At the DFT-r2SCAN level, LaCu2In3 (P6/mmm, no. 191) shows a distance to the convex hull of 81 meV atom⁻¹, an atomization energy per atom of 3.48 eV/atom, an electronic DOS g(EF) of 0.34 per eV per atom, a bare Sommerfeld coefficient of 4.74 mJ/(mol K²) and a D_calc of 7.89 g/cc.
According to DFT-r2SCAN, Y2TiRuSi2 (P-4m2, no. 115) has a distance to the convex hull of 64 meV atom⁻¹, an atomization energy per atom of 5.57 eV/atom, an electronic DOS g(EF) of 0.51 per eV per atom, a bare Sommerfeld coefficient of 7.20 mJ/(mol K²) and a D_calc of 5.48 g/cc.
According to DFT-r2SCAN, TiPd3Zn2 (P4/mmm, no. 123) has a distance to the convex hull of 25 meV atom⁻¹, an atomization energy per atom of 3.92 eV/atom, an electronic DOS g(EF) of 0.36 per eV per atom, a bare Sommerfeld coefficient of 5.16 mJ/(mol K²) and a D_calc of 9.55 g/cc.
According to PBEsol+DMFT, CoRhNi10 (I4/mmm, no. 139) (+2.25% [001]/[110] shear strain) has a Sommerfeld coefficient γ of 205.0 mJ/(mol K²).
At the PBEsol+DMFT level, Ta6NiPt3 (Amm2) (-1.5% biaxial strain in the (100) plane) shows a Sommerfeld coefficient γ of 15.30 mJ/(mol K²).
At the PBEsol+DMFT level, Cr4In (I4/m, no. 87) (remark: not the ground state) shows a Sommerfeld coefficient γ of 17.195 mJ/(mol K²).
According to DFT-r2SCAN, Sc6BiAs2Se3 (C2/m, no. 12) has a distance to the convex hull of 40 meV atom⁻¹, an atomization energy per atom of 4.90 eV/atom, an electronic DOS g(EF) of 0.42 per eV per atom, a bare Sommerfeld coefficient of 12.0 mJ/(mol K²), a D_calc of 5.55 g/cc and a formation energy with SOC of -1.582 eV/atom.
According to DFT-r2SCAN, LaY2Co (Cmcm, no. 63) has a distance to the convex hull of 61 meV atom⁻¹, an atomization energy per atom of 4.22 eV/atom, an electronic DOS g(EF) of 1.02 per eV per atom, a bare Sommerfeld coefficient of 9.56 mJ/(mol K²) and a D_calc of 5.62 g/cc.